{"formula": "SnSr₂S₃", "sg": "C2/c", "xc": "LDA", "cell volume V (Z = 4) [Å³]": 602.5, "volume per atom [Å³]": 25.10}
{"formula": "MgCdO₂", "sg": "P3m1", "xc": "MACE-MPA-0+D3(BJ) (machine-learned potential)", "unit cell volume (4 atoms) [Å³]": 56.46}
{"formula": "Al₃Zn₂", "sg": "P-3m1", "xc": "rMS-RPBEl", "unit-cell volume [Å³]": 88.02, "number of formula units Z": 1}
{"formula": "Cu₆RhPt", "sg": "P4/mmm", "xc": "AM05", "conventional cell volume [Å³]": 97.09, "number of formula units Z": 1}